Calculated properties

Formula	Space group	Theory	Remark	Result
Ta₂ZrTiSi₂	C2/m	PBEsol	-	volume of the unit cell 194.8 Å³; number of atoms in the cell 12; volume per atom 16.23 Å³
Li₂MgGeS₄	I-4	PBEsol	-	volume of the unit cell (16 atoms) 330.2 Å³; volume per atom 20.64 Å³
Y₄RuIr₂	R-3m	PET-OMAD-S (machine-learned potential)	-	volume of the unit cell (hexagonal axes, 21 atoms) 456.2 Å³; volume per atom 21.72 Å³
GeIBr	C2/m	rev-vdW-DF2	-	volume of the unit cell 394.8 Å³; number of formula units Z 4; volume per atom 32.90 Å³
NiFe₃O₆	R3	PBEsol	doubtful	volume of the unit cell (hexagonal axes) 257.6 Å³; number of atoms in the cell 30
PtZnGe₂	P-3m1	LDA	-	volume of the unit cell (4 atoms) 68.81 Å³
Zr₂S₃	C2/m	r2SCAN	-	volume of the unit cell (Z = 4) 410.4 Å³
AgCuF2	P4/mmm	SevenNet-l3i5 (machine-learned potential)	-	volume of the unit cell (Z = 1) 56.88 Å³